First-principles data

compound; space group; system; functional; remark; atomic volume [Å³ per atom]
In2GaSe2S; P3m1, no. 156; under an applied pressure of 1 GPa; rev-vdW-DF2; -; 26.2
Sc8Te; P-62m; -; PBEsol; -; 23.4
Mn2Pd8Ga; C2/m, no. 12; -; PET-OMat-S (machine-learned potential); not the ground state; 15.2
RuSi0.233Sc0.767; Pm-3m; random alloy; r2SCAN; -; 15.3